{"compound": "LiScPd2", "space_group": "P4/mmm", "method": "DFT (r2SCAN)", "reflectance (450 nm) [%]": 52, "reflectance (550 nm) [%]": 53, "reflectance (633 nm) [%]": 55, "reflectance (650 nm) [%]": 56}
{"compound": "ErHCl", "space_group": "R-3m", "method": "r2SCAN+SOC", "remark": "The undoped crystal's own electrons and holes change the coefficient by 10 μV/K or more up to 10²⁰ per cm³ at 300 K, up to 10²⁰ at 600 K and up to 10²¹ at 900 K, and the second set's often at heavier doping and lower temperature too. Those values, of which some even have their sign reversed, hang on the overlap, and on giving electrons and holes the same relaxation time. r2SCAN can close a real gap. In the DFT code and without spin-orbit coupling, HSE06 gives these bands no gap", "undoped carriers of each sign (300 K) [per cm³]": 5.5e+20, "undoped carriers of each sign (600 K) [per cm³]": 5.8e+20, "undoped carriers of each sign (900 K) [per cm³]": 6.2e+20}